## scandium tellurate [P321, #150]
derived from HSE06, and from the study of self-trapping (r2SCAN, with the carrier's self-interaction removed), with any spin-orbit correction results
calculated band gap (including any spin-orbit correction) minus the self-trapped electron level depth: 3.09 eV

## YBiSc2(BO3)4 [R-3]
derived from HSE06, and from the study of self-trapping (r2SCAN, with the carrier's self-interaction removed), with any spin-orbit correction results
calculated band gap (including any spin-orbit correction) minus the self-trapped electron level depth: 2.12 eV